Simulation summary

Within r2SCAN, Er₂Si₂O₇ (erbium pyrosilicate) in C2/m is found to have a mean electron effective mass of 0.51 electron masses.
y-YDS (-1% equibiaxial strain in (010)) was studied in PBEsol, where its mean electron effective mass equals 0.48 electron masses.
Within r²SCAN+D3(BJ)-ATM, NbOClBr2 in C2 is found to have a mean electron effective mass of 3.83 electron masses.
the indium gallium aluminum antimonide In₂GaAl₃Sb₆ in P3m1 was studied in r2SCAN (remark: doubtful: the gap is so narrow that the bands may be inverted), where its mean electron effective mass equals 0.06 electron masses.